formula & space group & case & method & remark & result & experiment \\
\hline
orthorhombic calcium thioaluminate & Pnma, orthorhombic & - & DFT-r2SCAN & - & rms displacement of Ca along the a axis at 298 K 0.094 Å; rms displacement u_rms of Ca along [010] at T = 298 K 0.105 Å; root-mean-square displacement of calcium along the c axis at 298 K 0.101 Å; rms displacement of Al along the a axis at 298 K 0.102 Å; rms displacement u_rms of Al along [010] at T = 298 K 0.097 Å; root-mean-square displacement of aluminum along the c axis at 298 K 0.088 Å & - \\
monoclinic SiBrCl & Cc, monoclinic & - & r²SCAN+rVV10 & - & E_hull 77 meV/atom; energy of cohesion 3.45 eV atom⁻¹; mass density 2.48 g/cm³ & - \\
monoclinic GaZnAu2Cu & P21/m, monoclinic & - & DFT-r2SCAN & - & perceptual lightness L* 87; CIE a* 1; colour coordinate b* 3; metric chroma C*ab 3 & - \\
(001)-oriented tetragonal BePt6Ir2Si3 surface & P-4m2, tetragonal & - & DFT-r2SCAN & - & workfunction 5.10 eV & - \\
monoclinic TlSbP2S6 & P21, monoclinic & - & r²SCAN and r²SCAN+rVV10 & signs depend on the cell's orientation & linear EO (Pockels) coefficient r43 -1.62 pm/V; linear EO (Pockels) coefficient r32 -1.16 pm/V & - \\
orthorhombic YAsSe & Pnma, orthorhombic & - & DFT-r2SCAN & - & real part of the dielectric function at 633 nm 6.1; imaginary part of the dielectric function at 633 nm 17 & - \\
C16H14BN6Tl & P21 & - & r²SCAN+rVV10 & - & Tl 6s PDOS per atom integrated over occupied states 1.9; VBM-referenced center of mass of the occupied Tl 6s partial DOS -2.71 eV; Tl 6p PDOS per atom integrated over occupied states 0.7; VBM-referenced center of mass of the occupied Tl 6p partial DOS -1.68 eV; B 2p PDOS per atom integrated over occupied states 2.1; VBM-referenced center of mass of the occupied B 2p partial DOS -2.92 eV & - \\
trigonal HfAl2Sr3O9 & P-3m1, trigonal & - & DFT-HSE06 & - & theoretical bandgap Eg for a single spin orientation 7.09 eV & - \\
tetragonal CuPd6Ta & P4/mmm, tetragonal & - & DFT-r2SCAN & - & rigidity modulus 69.3 GPa; Young's modulus (Y) 186 GPa; negative ratio of transverse to axial strain 0.34; mass density 12.4 g/cm³; bulk modulus −V(∂P/∂V) 193 GPa; universal anisotropy index A^U 1.3 & - \\
rhombohedral AlIn3O6 & R-3, rhombohedral & oxygen vacancy (V(O)), Wyckoff position 18f (0.02, 0.2, 0.4) & r²SCAN with HSE06 band edges & - & no. of unpaired electrons for defect charge +2 0.00; no. of unpaired electrons for defect charge +1 1; no. of unpaired electrons for defect charge 0 0.00 & - \\
trigonal Ca2NaCs3F9 & P-3m1, trigonal & - & DFT-HSE06 & - & theoretical band gap 0.07 eV & - \\
(20-1)-oriented monoclinic Sb2Te5 surface & C2/m, monoclinic & Te-terminated, with Te and Sb beneath, from the bulk band edges & r²SCAN+rVV10 & - & surface ionization potential 4.82 eV & - \\
cubic MnMgAc2O6 & Fm-3m, cubic & - & DFT-HSE06 & - & theoretical band gap 3.88 eV & - \\
tetragonal Mo2N (001) covered by hexagonal Sm (0001) & - & - & r²SCAN+rVV10 & - & W_sep 3.26 J/m^2; minimum atom–atom distance between film and substrate 2.40 Å; ΔΦ (film relative to the substrate) -0.347 eV & - \\
4H-silicon carbide & - & copper-on-carbon substitution (Cu(C)), 2a position with (x, y, z) = (0, 0, 0.19) & DD-RSH-CAM & further charges may be stable & zero-phonon transition energy for electron capture by the q = +2 defect 1.85 eV; relaxation energy for electron capture in charge state +2 0.52 eV; mean phonon energy ħω for electron capture at q = +2 63 meV; Huang–Rhys factor S (lower bound, electron capture, q = +2) 8.2; classical electron capture barrier for charge state +2 0.86 eV; luminescence peak if a centre of charge +2 captures an electron radiatively 1.33 eV & - \\
monoclinic GaAuY & C2/m, monoclinic & - & DFT-r2SCAN & - & perceptual lightness L* 76; CIE a* 2; colour coordinate b* 8; metric chroma C*ab 8 & - \\
tetragonal ZrSc2MgN4 & I-42m, tetragonal & - & PBE0 & - & theoretical smallest direct gap 4.277 eV; GH 51.19 GPa; E_Hill 137.1 GPa; C11 174.3 GPa; C12 123.5 GPa; C13 125.0 GPa & - \\
Pb3Bi2S6 & R-3m & neutral Bi vacancy, Bi-rich & r²SCAN+rVV10 & - & formation energy 3.13 eV & - \\
trigonal molybdenum sulfide selenide & P-3m1, trigonal & molybdenum vacancy (V(Mo)) & r²SCAN+rVV10 with HSE06 band edges & further charges may be stable & (0/+) level relative to the valence band maximum 0.04 eV; (0/+) level's depth below the conduction band minimum 1.25 eV; (-/0) level relative to the valence band maximum 0.37 eV; (-/0) level's depth below the conduction band minimum 0.92 eV; (2-/-) level relative to the valence band maximum 0.81 eV; (2-/-) level's depth below the conduction band minimum 0.48 eV & - \\
triclinic MnInB2O6 & P-1, triclinic & - & r²SCAN+U and HSE06 & - & high-frequency dielectric constant 3.77; ε_ion 5.87; refractive index (RI) 1.94; n_max − n_min 0.230; below-bandgap Fresnel reflectance 0.103; αel 11.2 Å³ per formula unit & - \\
orthorhombic YFeO3 (110) covered by hexagonal ZrB2 (0001) & - & - & r²SCAN+rVV10 & this method failed a lab check: work of separation & W_sep 3.41 J/m^2 & - \\
tetragonal Mg4TeSe2S & P-4m2, tetragonal & nickel-on-magnesium substitution (Ni(Mg)), 2g site at (0, 0.5, 0.15) & r²SCAN+rVV10 with HSE06 band edges & - & FWHM at 300 K of the luminescence from hole capture by a centre of charge -1 0.28 eV & - \\
Zr3N4 & Pnma & - & strained cells' levels (r²SCAN, without spin-orbit coupling) & - & hole deformation potential 2.6 eV & - \\
orthorhombic vanadium antimonate & Pnna, orthorhombic & - & DFT-r2SCAN & - & mass density 5.24 g/cm³; energy of cohesion 5.15 eV atom⁻¹ & VSbO4 (P42/mnm): density = 5980 kg/m³ \\
K2SO4 & Pnma & - & DFT-PBE & - & C33 43.9 GPa; C44 6.9 GPa; C66 16.2 GPa & - \\
tetragonal VZnMg14O16 & P4/mmm, tetragonal & - & r²SCAN+U & - & conduction-band density-of-states effective mass 0.38 m₀; effective DOS Nc (T = 300 K) 5.9e+18 cm⁻³; energy of the next same-spin conduction band above the lowest conduction band 1.71 eV; mh* (DOS) 28 m₀; VB effective density of states at 300 K 3.7e+21 cm⁻³; valence-band separation Ev1 − Ev2 within the VBM spin channel 0.00 eV & - \\
trigonal WSTe & P-3m1, trigonal & - & r²SCAN+rVV10 & - & volume per atom 21.7 Å^3/atom & - \\
hexagonal Hf2N2Se & P63/mmc, hexagonal & nitrogen vacancy (V(N)), at the chemical potential limit most favorable to the defect & r²SCAN with HSE06 band edges & further charges may be stable & formation energy at the VBM for charge state +3 -1.22 eV; formation energy at the VBM for charge state +2 -1.02 eV; formation energy at the VBM for charge state +1 -0.62 eV; formation energy at the VBM for charge state 0 0.83 eV & - \\
monoclinic Ru3Sc2Si4 & C2/c, monoclinic & - & DFT-r2SCAN & - & 3d-projected local density of states at the Fermi level per eV per scandium atom 0.61; 4d-projected local density of states at the Fermi level per eV per ruthenium atom 0.54; 3p-projected local density of states at the Fermi level per eV per silicon atom 0.17 & - \\
tetragonal Zn3NiMg4 & P4/mmm, tetragonal & - & DFT-r2SCAN & - & 3d-projected local density of states at the Fermi level per eV per nickel atom 0.59; 3d-projected local density of states at the Fermi level per eV per zinc atom 0.004 & - \\
orthorhombic PtRuMoV & Pmmm, orthorhombic & - & DFT-r2SCAN & - & principal EFG component Vzz at the V site 1.74 ×10²¹ V/m²; electric field gradient asymmetry η at the vanadium nucleus 0.53; V quadrupolar coupling constant CQ (absolute value) 2.19 MHz; V NQR frequency ν_NQR (highest line) 0.456 MHz; principal EFG component Vzz at the Mo site -1.23 ×10²¹ V/m² & - \\
tetragonal InHg2AgS4 & I-42m, tetragonal & uniaxial strain ∥ [001]: +3% & DFT-PBEsol & - & lowest zone-centre optic mode frequency (negative when imaginary) 30.69 cm⁻¹ & - \\